| compound | space group | functional | energy of formation [eV per atom] |
|---|---|---|---|
| SrAg₃GaSe₄ | Pnna | DFT-r2SCAN | -0.8 |